Computed values

glassy Zn0.64Ge0.3In0.06O1.33 by r²SCAN+rVV10 (remark: a learned potential made the glass; this method failed its lab check; its conductivities tend to be low) → Allen-Feldman thermal conductivity (100 K) 0.448 W/(m K), Allen-Feldman thermal conductivity (150 K) 0.571 W/(m K), Allen-Feldman thermal conductivity (200 K) 0.651 W/(m K), Allen-Feldman thermal conductivity (250 K) 0.704 W/(m K), Allen-Feldman thermal conductivity (400 K) 0.786 W/(m K), Allen-Feldman thermal conductivity (500 K) 0.810 W/(m K)